Computed values

Ga3Mn4V [P4/mmm] by r2SCAN meta-GGA → Re(ε) at 633 nm -0.85, imaginary dielectric function ε2(633 nm) 21
calcium arsenide [P-3m1] by r2SCAN+rVV10 → hole eff. mass (ab plane) 1.9 m₀, c-axis hole effective mass 0.24 m₀
Al2Ag6Mg [P42/mnm] by r2SCAN meta-GGA → volume 17 Å³ per atom
RaAs2O6 [P-31m] by r2SCAN meta-GGA → hole eff. mass (directional harmonic avg.) 2.233 m₀